r2SCAN+rVV10 run on AgCd2InS4(0 0 1) surface [#8], top layer Cd, then S, from the bulk band edges finished: surface electron affinity = 4.71 eV
r²SCAN run on Ta2Ru3Si2 [#160] finished: electron density of states mass = 0.67 m_e, effective density of conduction states at 300 K = 1.4e+19 per cm³, distance to the next conduction band = 0.92 eV, hole mass = 0.57 m_e, hole density of states mass = 1.5 m_e, effective density of valence states at 300 K = 4.7e+19 per cm³
r²SCAN run on Nb5Te4 [#87], Na_Nb defect (12-fold site), 1 of 15 replaced finished: density of states within about 0.4 eV of the Fermi level = 0.624 states/eV per atom
r2SCAN+U run on MgFeF4 [#65] finished: energy above hull = 13 meV/atom, density = 3.73 g/cm³
HSE06 + spin-orbit coupling run on SrCF [#12], hole carriers (remark: The holes are so heavy that they may hop rather than move in bands, which the calculation assumes) finished: highest power factor over relaxation time (300 K) = 7.9 ×10¹⁰ W/(m K² s), highest power factor over relaxation time (600 K) = 9.3 ×10¹⁰ W/(m K² s), highest power factor over relaxation time (900 K) = 9.1 ×10¹⁰ W/(m K² s)
r²SCAN run on α-Na2PtO3 [#15] finished: gap slope with pressure = 30.3 meV/GPa, computed gap slope with log volume = -3.27 eV, computed least direct gap slope with log volume = -2.96 eV, hydrostatic bulk modulus = 108 GPa
r²SCAN run on V6MnIn [#200] finished: mean Bader basin volume (V) = 12.8 Å³, mean Bader basin volume (Mn) = 16.2 Å³, mean Bader basin volume (In) = 20.2 Å³
r2SCAN+rVV10 with dielectric-dependent hybrid r2SCAN band edges run on I-42d CuInSe2(110) on Fd-3m Ge(110) finished: valence offset (film less substrate) = -0.77 eV; vs experimental value: the interface of Ge with CuInSe2: valence band offset = 0.48 eV (in size, amorphous Ge on fractured CuInSe2, staggered gaps, photoemission)
r²SCAN run on Eu4Re6O19 [I23] finished: electrons per atom (filled shells, Eu 5d) = 0.9, band centre from the Fermi level (filled shells, Eu 5d) = -4.88 eV, electrons per atom (filled shells, Eu 4f) = 6.6, band centre from the Fermi level (filled shells, Eu 4f) = -0.76 eV, electrons per atom (filled shells, Re 5d) = 4.4, band centre from the Fermi level (filled shells, Re 5d) = -5.22 eV
r²SCAN run on Mg2PdSi [#160] finished: absorption of a small sphere in water (400 to 700 nm) = 20 μm²/μm³, absorption of a small sphere in water (700 to 1350 nm) = 7.7 μm²/μm³
r²SCAN run on Sc4Al2CN [P-3m1] finished: phonon-limited resistivity at 300 K = 85.8 μΩ cm
r2SCAN+rVV10 run on Ba2Ag4SnBi3 [#115] finished: states at Fermi level with spin-orbit coupling = 0.29 per eV per atom
r2SCAN+rVV10 with HSE06 band edges run on YAgTe2 [#113], Vac_Y defect, defect formation energy minimized over growth conditions finished: formation energy with Fermi level in mid gap = 0.62 eV
HSE06 run on CdBe4Te5 [#119] finished: computed band gap = 2.47 eV
PET-OMat-S (machine-learned potential) run on Co3PtNi2 [#10] finished: lowest optical phonon at the zone centre (negative if imaginary) = 94.82 cm⁻¹
r2SCAN+rVV10 run on CdIn2Se3S [#1] finished: distance to the next valence band = 0.00 eV
r2SCAN+rVV10 run on amorphous carbon-hydrogen (92 at.% C and 8 at.% H, 2.259 g/cm3) (remark: a learned potential made the glass) finished: Young's modulus = 276.557 GPa, mean coordination = 3.119, mean bond length = 1.440 Å, formation energy = 0.501 eV/atom, pressure = 1.779 GPa
r²SCAN run on VAg2 [#12] (remark: doubtful) finished: mean distance to the nearest neighbour = 2.478 Å
r2SCAN+rVV10 run on C10H10CaO8S2 [#2] finished: bulk over shear modulus = 3.85, longitudinal sound speed = 4.52 km/s, transverse sound speed = 1.98 km/s, mean sound speed = 2.24 km/s, Debye temperature = 302 K, minimum lattice thermal conductivity = 0.97 W/(m K)
r2SCAN shifted to the HSE06 gap run on Cs3KCd2Sn2 [#6] finished: computed onset above band gap = 0.07 eV, onset of direct absorption at 10 per μm = 1.54 eV, direct absorption at 589 nm = 39 per μm, efficiency of an ideal solar cell 0.5 μm thick by direct absorption = 19.7 %
r²SCAN run on LaYFe2CGe2 [#8] finished: formation energy = -0.51 eV/atom
r²SCAN run on Ti6IrGe2 [#189] finished: electrons per atom (filled shells, Ti 3d) = 2.9, band centre from the Fermi level (filled shells, Ti 3d) = -1.50 eV, electrons per atom (filled shells, Ir 5d) = 7.9, band centre from the Fermi level (filled shells, Ir 5d) = -3.64 eV, electrons per atom (filled shells, Ge 4s) = 1.4, band centre from the Fermi level (filled shells, Ge 4s) = -9.00 eV
r²SCAN run on ScZr3C4 [#13] finished: absorption of a small sphere in water (400 to 700 nm) = 23 μm²/μm³, absorption of a small sphere in water (700 to 1350 nm) = 7.8 μm²/μm³
r²SCAN run on Sc2Co2Si [#15] finished: volume = 15.2 Å³/atom
r²SCAN run on SrFe2NAs [Cmcm] finished: lowest optical phonon at the zone centre (negative if imaginary) = 134.1 cm⁻¹
r²SCAN run on MgTa2O6 [Pmn21], at 600 K finished: lattice thermal conductivity (a) = 3.6 W/(m K), lattice thermal conductivity (b) = 2.6 W/(m K), lattice thermal conductivity (c) = 2.5 W/(m K)
r2SCAN+rVV10 run on LaAc2ThP4 [#10] finished: reflectance (450 nm) = 29 %, reflectance (550 nm) = 31 %, reflectance (633 nm) = 32 %, reflectance (650 nm) = 31 %
PBEsol run on Sr3Ca3GeO8 [#12], under biaxial strain of +3% in the (001) plane finished: volume = 15.8 Å³/atom
HSE06 + spin-orbit coupling run on GaN/AlN on AlN(0001) (remark: this method failed a lab check: barrier for holes) finished: hole barrier from the first layer into the second = 0.894 eV; vs experimental value: the interface of AlN with GaN: valence band offset = 0.7 eV (in size, (0001) face)
r²SCAN run on HfZrGa [#69], T/K = 300 (remark: metallic, and in good metals electrons carry most of the heat; the lattice part leaves out scattering by electrons, so may be too high) finished: lattice thermal conductivity = 7.9 W/(m K), isotopically pure lattice thermal conductivity = 8.2 W/(m K), lattice thermal conductivity in 100 nm grains = 5.3 W/(m K), lattice thermal diffusivity = 4.0 mm²/s, isochoric heat capacity = 1.99 MJ/(m³ K), heat capacity weighted anharmonic linewidth percent of frequency = 0.67
r²SCAN run on LaTiIr2Al [#119] finished: wavelength (dip in reflectance) = 610 nm, reflectance (dip in reflectance) = 45 %
r²SCAN run on HfNiPtZn [#119] finished: mean Bader charge (Hf) = 1.72 e, mean Bader charge (Ni) = -0.37 e, mean Bader charge (Pt) = -1.48 e, mean Bader charge (Zn) = 0.13 e